Computed values

AuEuSb (#194) by r²SCAN+rVV10 => hull distance 0.0 meV atom⁻¹, atomisation energy per atom 3.99 eV atom⁻¹, total density of states (TDOS) at E_F 0.14 per eV per atom, bare electronic specific heat coefficient γ 0.99 mJ/(mol K²), ρ 9.93 g/cm³, ΔE_f with SOC -0.994 eV atom⁻¹
In2Ir3Mg (#123) by r²SCAN => hull distance 49 meV atom⁻¹, atomisation energy per atom 4.91 eV atom⁻¹, total density of states (TDOS) at E_F 0.20 per eV per atom, bare electronic specific heat coefficient γ 2.88 mJ/(mol K²), ρ 14.32 g/cm³, ΔE_f with SOC -0.232 eV atom⁻¹
As2NiPdSr (#119) by r²SCAN => hull distance 54 meV atom⁻¹, atomisation energy per atom 3.99 eV atom⁻¹, total density of states (TDOS) at E_F 0.45 per eV per atom, bare electronic specific heat coefficient γ 5.30 mJ/(mol K²), ρ 7.10 g/cm³
LaPdSn (P-62m) by r²SCAN => hull distance 0.0 meV atom⁻¹, atomisation energy per atom 4.75 eV atom⁻¹, total density of states (TDOS) at E_F 0.24 per eV per atom, bare electronic specific heat coefficient γ 1.74 mJ/(mol K²), ρ 8.38 g/cm³, ΔE_f with SOC -0.984 eV atom⁻¹
Ni2Pd9Cu (P4/mmm) by r²SCAN => hull distance 29 meV atom⁻¹, atomisation energy per atom 4.18 eV atom⁻¹, total density of states (TDOS) at E_F 0.97 per eV per atom, bare electronic specific heat coefficient γ 27.5 mJ/(mol K²), ρ 11.15 g/cm³
Ho2Zn17 (#194) by r²SCAN => hull distance 0.0 meV atom⁻¹, total density of states (TDOS) at E_F 0.23 per eV per atom, bare electronic specific heat coefficient γ 10.5 mJ/(mol K²), ρ 8.22 g/cm³
Co3CuHf8 (#21) by r²SCAN => hull distance 74 meV atom⁻¹, atomisation energy per atom 5.92 eV atom⁻¹, total density of states (TDOS) at E_F 0.78 per eV per atom, bare electronic specific heat coefficient γ 22.1 mJ/(mol K²), ρ 12.76 g/cm³, ΔE_f with SOC -0.179 eV atom⁻¹
PtRhY2 (#225) by r²SCAN => hull distance 43 meV atom⁻¹, atomisation energy per atom 5.91 eV atom⁻¹, total density of states (TDOS) at E_F 0.43 per eV per atom, bare electronic specific heat coefficient γ 4.08 mJ/(mol K²), ρ 9.63 g/cm³, ΔE_f with SOC -1.051 eV atom⁻¹